Calculated properties

Formula  Symmetry  Case  Theory  Remark  Result
Ir₅Y₂GeB₂  P4/mbm  -  r2SCAN  -  N(EF) 0.24 per eV per atom
Al₂TeSe₄  I4/m  -1% isotropic strain within the (001) plane  r2SCAN  -  frequency of the lowest Γ-point optical mode (negative values denote imaginary frequencies) 93.29 cm^-1; average lattice thermal conductivity at room temperature 4.714 W/(m·K); lattice contribution to the thermal conductivity normal to the c axis at room temperature 3.941 W/(m·K); κph ∥ c at room temperature 6.261 W/(m·K); directionally averaged lattice thermal conductivity at room temperature without isotope scattering 4.832 W/(m·K)
Nd-Zn-Pb compound Nd₂Zn₅Pb  Cmcm  -  r2SCAN  -  shear modulus 47.8 GPa; Young's modulus 118 GPa; Poisson ratio 0.23; mass per unit volume 8.16 g/cm^3; bulk modulus 74.1 GPa; elastic anisotropy (universal index) 0.24
Ba₂CuNbO₆ (barium copper niobium oxide)  Fm3̄m  (111) facet  r2SCAN  -  surface energy 1.04 J/m2
K₆Tl₃Cl₁₄ (potassium thallium chloride)  P3  -  r²SCAN+rVV10  -  density-of-states mass of conduction electrons 5.7 m_0; electron effective density of states (Nc) at room temperature 3.5e+20 cm⁻³; separation between the lowest conduction band and the next one of the same spin 0.44 eV; hole mass 28 m_0; hole DOS effective mass 9.3 m_0; effective valence band density of states (300 K) 7.1e+20 cm⁻³
Mn₂AuC (manganese gold carbide)  R3̄m  -  r2SCAN  -  CIELAB lightness L* 77; CIELAB a* 4; b* coordinate in CIELAB colour space 6; CIE 1976 a,b chroma 7
ordered AgIn₀.₅Ga₀.₅Se₂  I4̄  -  r²SCAN+rVV10  -  electron effective mass m* 0.09 m_0
YNiGe3  Cmmm  -  r2SCAN  -  formation energy per atom -0.61 eV per atom
GaPOSeS₂  P1  -  r²SCAN+D3(BJ)  -  mean clamped-ion dielectric constant 4.707; directionally averaged long-wavelength refractive index 2.170
C₆PF₁₅  R3̄  -  r²SCAN+rVV10  -  energy above hull (E_hull) 361 meV/atom; cohesive energy 4.44 eV per atom; mass per unit volume 2.44 g/cm^3
Hf₄ZnC₂ (hafnium zinc carbide)  Cmcm  -  r2SCAN  -  N(EF) 0.38 per eV per atom
barium metastannate  C2/c  -  r2SCAN  -  valence-band hole effective mass at an angle of 22° to the reciprocal axis c* 10 m_0; hole effective mass along the b axis 12 m_0; hole mass 3° off [101̄] 16 m_0
SiPN₃  P2₁  -  r2SCAN  -  conduction-band effective mass along b 0.31 m_0; electron effective mass me* at 11° from a 1.1 m_0; effective electron mass at 11° to the ab-plane normal 2.5 m_0
Be₂MnI₈ (beryllium manganese iodide)  C2/m  -  r²SCAN+U+rVV10  -  Mn-projected spin moment magnitude from a calculation with spin-orbit coupling 4.30 μB; net spin magnetic moment including spin–orbit interaction 3.43 μB per formula unit
Ba₂CuAs₃ (barium copper arsenide)  Fmmm  -  r²SCAN+rVV10  -  orbital-resolved DOS at EF for Ba 5d (eV⁻¹ per Ba atom) 0.13; orbital-resolved DOS at EF for Cu 3d (eV⁻¹ per Cu atom) 0.070; orbital-resolved DOS at EF for As 4s (eV⁻¹ per As atom) 0.036; orbital-resolved DOS at EF for As 4p (eV⁻¹ per As atom) 0.39
Sc₆AlN₇ (scandium aluminum nitride)  R3̄  -  HSE06  -  calculated minimum direct energy gap 2.417 eV
AgRhMo₂O₈ (silver rhodium molybdenum oxide)  P3̄m1  -  r2SCAN  -  mass per unit volume 4.93 g/cm^3
melt-quenched amorphous lanthanum-silicon-oxygen (18.2 at.% La, 18.2 at.% Si and 63.6 at.% O)  -  Sn dopant on a Si site, site average  HSE06  this method failed its lab check; a learned potential made the glass  (0/−1) acceptor level above the valence band 3.88 eV; (0/−1) acceptor level below the conduction band 1.95 eV; (−1/−2) double acceptor level above the valence band 2.97 eV; (−1/−2) double acceptor level below the conduction band 2.87 eV; (0/−2) transition level above the valence band 3.42 eV; (0/−2) transition level below the conduction band 2.41 eV
Ni-Al compound NiAl₅  P4/mmm  -  r2SCAN  -  optical dielectric constant (real part, 633 nm) -34; ε2 at 633 nm 42
orthorhombic-I hafnium(IV) oxide  Pbca  applied [001]–[010] shear of +4.5%  r2SCAN  -  electron effective mass m* 1.21 m_0
Co-Rh-Ir compound CoRh₁₂Ir₃  P4/mmm  -  r2SCAN  -  Co-projected spin moment magnitude from a calculation with spin-orbit coupling 2.20 μB
ordered In₀.₇₅Ga₀.₂₅N  I4̄2m  -  PET-OMat-S (machine-learned potential)  -  V/N 14.9 Å³ per atom
AuLaBaTeSe₂  Cmcm  -  HSE06 with spin–orbit coupling  -  Seebeck tensor component Saa at 900 K without doping 36 uV/K; undoped thermopower at 900 K with ∇T along b -854 uV/K; undoped c-axis Seebeck coefficient at 900 K 303 uV/K
Sr₂In₂O₅(100)/AlInP₂(100) [zincblende (110)] interface  -  -  r²SCAN+rVV10  -  shortest interatomic distance across the interface 1.65 Å